DFT results

r2SCAN+U predicts that Mn2O6W in P42/mnm, No. 136 has a bulk modulus of 183 GPa.

r2SCAN+U gives CuHgMn2O6 in C2/m, No. 12 a theoretical Eg (direct) of 1.14 eV and a theoretical Eg (with SOC) of 0.76 eV.

r2SCAN with spin–orbit coupling predicts that Mg2MnVO6 in P1 has an anisotropy constant K of 0.86 MJ/m³, a magneto-crystalline anisotropy energy E_MCA of 0.53 meV per magnetic atom, a μ₀H_a of 4.6 T, a magnetic hardness parameter κ of 2.22, an upper bound on (BH)_max of 44 kJ/m³ and a spin part of the magnetisation of 0.47 T.

r2SCAN+rVV10 gives AgNO2 in C2, No. 5 a bulk/shear modulus ratio of 4.75, a speed of longitudinal sound waves of 3.41 km/s, a transverse wave speed cT of 1.38 km/s, a mean acoustic wave velocity of 1.57 km/s, a θ_Debye of 200 K and an amorphous limit of the lattice thermal conductivity of 0.63 W m-1 K-1.

r2SCAN+rVV10 predicts that the AgI (110)/AgInTe2 (110) heterointerface (remark: not checked against measurements) has a VBO (film − the substrate) of -0.43 eV and a CBO (film − the substrate) of 0.73 eV.

DFT-HSE06 gives FeLiO6Sn2 in R3, No. 146 (magnetic moments in a 120° spiral) a theoretical energy gap of 3.64 eV.

r2SCAN+rVV10 predicts that C3H10N10O in P-1, No. 2 has an energy above the convex hull of 278 meV per atom, a cohesive energy of 4.11 eV atom⁻¹ and a ρ of 1.65 g/cm³.

DFT-r2SCAN gives CaCu in P21/m, No. 11 a plasma frequency of 3.71 eV, an RMS Fermi velocity of 5.09 ×10⁵ m/s, a ρ·λ of 19.4 ×10⁻¹⁶ Ω m², a plasma frequency along the direction where it is lowest of 2.97 eV, a max. plasma freq. of 4.81 eV and a ρ × λ (best axis) of 12.7 ×10⁻¹⁶ Ω m².

DFT-HSE06 gives neutral V_O (2-fold site) in Hg2O7Sb2 pyrochlore (44-site supercell) a theoretical largest gap near EF of 1.346 eV and a theoretical E_gap (HOMO-LUMO) of 1.346 eV.

r2SCAN+rVV10 gives Bi3Sr2Zn2 in C2/m, No. 12 a theoretical Eg (with SOC) of 0.00 eV.

r2SCAN+U predicts that F11MnNaZr2 in C2/m, No. 12 has an average volume of sodium atoms by Bader partitioning of 8.6 Å^3, an average volume of manganese atoms by Bader partitioning of 10.1 Å^3, an average volume of zirconium atoms by Bader partitioning of 9.5 Å^3 and an average volume of fluorine atoms by Bader partitioning of 16.2 Å^3.

In experiments on KS2Sb (C2/c), the density is 3.26 g/cm³ (monoclinic, X-ray density). DFT-r2SCAN predicts that KS2Sb in C2/c, No. 15 has a ρ of 3.13 g/cm³, an energy relative to the most stable decomposition products of -30 meV per atom and a cohesive energy of 3.18 eV atom⁻¹.

DFT-r2SCAN gives Sr2PdCu3Sb4 in P-4m2 a ρλ product along the least favorable axis of 33.2 ×10⁻¹⁶ Ω m².

DFT-r2SCAN gives LaPtSbO6 in P-31m a formation energy of -1.96 eV atom⁻¹.

r2SCAN with spin–orbit coupling gives hole transport in ordered Mg0.5Zn0.5O in P3m1, No. 156 a Seebeck coefficient at 300 K and a carrier concentration of 1e+18 cm⁻³ of 677 uV/K, a Seebeck coefficient at 300 K and a carrier concentration of 1e+19 cm⁻³ of 480 uV/K, a Seebeck coefficient at 300 K and a carrier concentration of 1e+20 cm⁻³ of 288 uV/K and a Seebeck coefficient at 300 K and a carrier concentration of 1e+21 cm⁻³ of 117 uV/K.

HSE06+D3 predicts that NBrCl in P-1 (+2.4% biaxial strain in the (100) plane, other dimensions held) has a minimum optical phonon frequency ω_min at the Γ point (imaginary modes negative) of -131.7 cm-1.

DD-RSH-CAM predicts that V_O in CuGaO3SSr2 in P4/nmm, No. 129 (Wyckoff 4f, x = 0.75, y = 0.25, z = 0.29) (remark: further charges may be stable) has a (2+/+) defect level above the top of the valence band of 1.68 eV, a (2+/+) defect level below the bottom of the conduction band of 1.41 eV, a (+/0) defect level above the top of the valence band of 1.74 eV and a (+/0) defect level below the bottom of the conduction band of 1.35 eV.

Experimentally, ClKO3 (P21/m) has a density of 2.32 g/cm³ (monoclinic, specific gravity). DFT-r2SCAN gives monoclinic ClKO3 an energy above the convex hull of 105 meV per atom, a cohesive energy of 2.94 eV atom⁻¹ and a ρ of 2.39 g/cm³.

DFT-r2SCAN predicts that La6Mg19Al4 in F-43m has a ρ of 3.19 g/cm³, an energy relative to the most stable decomposition products of 39 meV per atom, a cohesive energy of 2.60 eV atom⁻¹ and an electronic DOS g(EF) of 0.42 per eV per atom.

DFT-r2SCAN predicts that GdKMo2O8 in P-1, No. 2 has an avg. on-site spring constant k of K of 47 N/m, an avg. on-site spring constant k of Gd of 181 N/m, an avg. on-site spring constant k of Mo of 913 N/m and an avg. on-site spring constant k of O of 251 N/m.

r2SCAN+U gives F4NiSr in Cmc21, No. 36 an energy above the convex hull of 14 meV per atom and a ρ of 4.59 g/cm³.

r2SCAN+U gives orthorhombic GdMn2O5 (temperature: 600 K) a cubic force at classical thermal amplitudes (% of harmonic) of 19, a 4ph percentage of the scattering rate of heat-carrying modes of 5 and a wave-like tunneling share of κL in percent of 10.

r2SCAN with spin–orbit coupling predicts that Cu2HgSSe3Si in Cm, No. 8 (remark: The undoped crystal's own electrons and holes change the coefficient by 10 μV/K or more up to 10¹⁹ per cm³ at 600 K and up to 10²⁰ at 900 K, and the second set's often at heavier doping and lower temperature too. Those values, of which some even have their sign reversed, hang on the gap, and on giving electrons and holes the same relaxation time. r2SCAN usually makes a gap too narrow. HSE06 gives these bands a gap of 1.05 eV) has a relaxation-time-normalized conductivity at 300 K (undoped, third-highest principal value) of 0.0013 ×10¹⁸ per Ω m s, a relaxation-time-normalized conductivity at 600 K (undoped, third-highest principal value) of 0.12 ×10¹⁸ per Ω m s and a relaxation-time-normalized conductivity at 900 K (undoped, third-highest principal value) of 0.68 ×10¹⁸ per Ω m s.

DFT-HSE06 predicts that B2 InLa has a near-Fermi-level density of states (DOS, window half-width ≈ 0.2 eV) of 0.354 states/eV per atom and a mean magnitude of the group velocity on the Fermi surface of 4.543 10⁵ m/s.